First-principles data

DFT (r2SCAN) run on Mg4Hf4SbAs3 (Amm2) finished: average distance d_avg from As to the 9 nearest atoms = 2.905 Å